Simulation summary

We ran r²SCAN+rVV10 on KCrO2 (P6_3/mmc) and found that its calculated band gap is 2.89 eV. When Zr3VAs5 (P6_3/mcm) is calculated with r2SCAN meta-GGA, the largest atomic moment is 1.80 μB, the magnetisation is 0.00 T, the size of the spin polarisation at Fermi level is 0.0 % and the lead of parallel spins over the best other order is -196 meV per magnetic atom. We ran r2SCAN meta-GGA on ScZr3Co2 (Cmme) and found that its calculated band gap is 0.00 eV. When the neutral V_As defect in In3P2As (I-4m2) (30-atom cell) is calculated with DFT (PBE) (remark: doubtful: the moment doesn't fit the electron count, so bands are partly filled on this k-mesh), the net spin moment of the cell is 0.745 μB and the largest spin moment on one atom is 0.027 μB. We ran optB86b-vdW on ThOI2 (R3m) and found that its exfoliation energy is 18.2 meV/Å². When Sc-doped 4H-SiC (N_Sc = 10^16.1 cm⁻³, T_growth = 2200 °C, anion share = 1) is calculated with r²SCAN, the log10 of the holes per cm³ is 14.71, the acceptor level is 0.357 eV, the log10 of the solubility per cm³ is 18.37 and the supersaturation is -1.13 eV. Experiment gives BN (P63mc) a longitudinal speed of sound of 16000 m/s (wurtzite, orientational average, inelastic X-ray scattering), a transverse speed of sound of 11450 m/s, or 11.45 km/s (wurtzite, orientational average, inelastic X-ray scattering) and a Debye temperature of 1460 K (w-BN (wurtzite)). Experiment gives BN (cubic, F-43m) a Poisson's ratio of 0.12. We ran DFT (PBEsol) on w-BN (P63mc) and found that its elastic constant C33 is 1052 GPa, its elastic constant C44 is 332.7 GPa, its Poisson's ratio (Hill average) is 0.123, its longitudinal speed of sound in a polycrystal is 16.09 km/s, its transverse speed of sound in a polycrystal is 10.55 km/s and its elastic Debye temperature is 1905 K. When scheelite GdTaO4 is calculated with r2SCAN meta-GGA, the density is 8.72 g/cm³, the energy above competing phases is 16 meV/atom and the cohesive energy is 7.39 eV/atom. We ran r2SCAN meta-GGA on LiNiH2 (R-3m) and found that its density is 3.78 g/cm³, its cohesive energy is 2.84 eV/atom and its states at Fermi level is 0.239 per eV per atom. When Mg2BeSe3 (Cmc2_1) is calculated with DD-r²SCANH with spin-orbit coupling, the calculated band gap is 4.69 eV. When BiInSe (R-3m) is calculated with r2SCAN meta-GGA, the density is 6.50 g/cm³, the cohesive energy is 2.82 eV/atom and the states at Fermi level is 0.06 per eV per atom. When Cd3SnTe (R3m) is calculated with r²SCAN+rVV10, the density is 6.37 g/cm³, the cohesive energy is 2.07 eV/atom and the states at Fermi level is 0.141 per eV per atom. We ran r²SCAN+D4 on W2O3Cl6 (Cmm2) and found that its net magnetic moment is 0.00 μB/atom. When an ultrathin sheet of TiOCl (Pmmn) (1 layer) is calculated with DFT-LDA, the cleavage energy is 0.18 J/m2. We ran PBE+D3(BJ) on an ultrathin sheet of AgF2 (P2_1/c) (1 layer) and found that its cleavage energy is 0.53 J/m2. When a sheet of BiSbSeTe2 (R3m) (1 layer) is calculated with RPBE+D3, the formation energy is -0.16 eV/atom. We ran r2SCAN meta-GGA on In2Sn7 (R-3m) and found that its volume is 27.2 Å³/atom. When Zr2In2Pb5C (P-3m1) is calculated with r2SCAN meta-GGA, the volume is 25.4 Å³/atom. When corundum-type In2O3 (R-3c) (+3.6% biaxial strain in the (0001) plane) is calculated with DFT (PBE) (remark: doubtful), the static dielectric constant is 17.0. We ran r²SCAN+D4 on BiIBr2 (C2/m) and found that its mean electron effective mass is 0.59 m_e. Experiment gives BAs (F-43m) a thermal conductivity of 1300 W/(m K) (zincblende, single crystal, 298 K, nearly defect-free). When cubic BAs (F-43m) is calculated with DFT (PBEsol), the mean lattice thermal conductivity at 300 K is 1165 W/(m K) and the mean lattice thermal conductivity at 300 K with a single isotope of each element is 1329 W/(m K). When ThSCl2 (Pnma) is calculated with r²SCAN+D4, the density is 5.76 g/cm³. We ran DFT (PBEsol) on HfSiC2 (P3m1) (+3% uniaxial strain along [1-100]) and found that its mean transverse strain is -0.952 %. When cubic antiperovskite Mn3CuN is calculated with r2SCAN meta-GGA, the bulk modulus is 132 GPa. We ran r2SCAN meta-GGA on LiSn2Sb2Te (R-3m) and found that its volume is 28.8 Å³/atom. We ran PBE+D3(BJ) on InGaNSb (R3m) and found that its volume is 21.7 Å³/atom. When Ta2RuCu (I4/mmm) is calculated with DFT (PBEsol), the volume is 15.0 Å³/atom. When vacancy-ordered double perovskite Cs2ZrCl6 is calculated with r2SCAN meta-GGA, the electronic permittivity is 2.80, the lowest optical vibration is 48 cm⁻¹, the highest vibration at Γ, with the longitudinal shift is 339 cm⁻¹, the largest principal refractive index is 1.67 and the largest principal Born charge of Zr is 4.18 e. When InSnSeCl (Cmcm) is calculated with vdW-DF3-opt2, the volume is 27.9 Å³/atom. We ran HSE06 hybrid DFT on stannite CuZn2GaSe4 (I-42m) and found that its volume is 22.7 Å³/atom. When Ta2RhCu (I4/mmm) is calculated with DFT (PBEsol), the lowest optical phonon at the zone centre (negative if imaginary) is 116.5 cm⁻¹, the resistivity from phonons at 300 K (in the basal plane) is 21.58 μΩ cm, the resistivity from phonons at 300 K (along c) is 20.11 μΩ cm, the electron-phonon coupling constant λ is 0.630 and the electrons' mean free path at 300 K is 4.123 nm. We ran DFT (PBE) on CeAuIn (P-62m) and found that its net magnetic moment is 0.31 μB/atom.